First-principles data

formula & functional & remark & harmonic heat capacity (100 K) [J/(g K)] & harmonic heat capacity (150 K) [J/(g K)] & harmonic heat capacity (200 K) [J/(g K)] & harmonic heat capacity (250 K) [J/(g K)] & harmonic heat capacity (300 K) [J/(g K)] & harmonic heat capacity (400 K) [J/(g K)] \\
\hline
amorphous C:H (22 at.% H, ρ = 2.661 g/cm³) & r²SCAN+rVV10 & a learned potential made the glass; the glass is under strong stress & 0.0802 & 0.205 & 0.365 & 0.544 & 0.727 & 1.07 \\
Fe-P-Ga glass (21 at.% P and 5 at.% Ga, balance Fe) & DFT-r2SCAN & a learned potential made the glass & 0.251 & 0.343 & 0.393 & 0.422 & 0.440 & 0.459 \\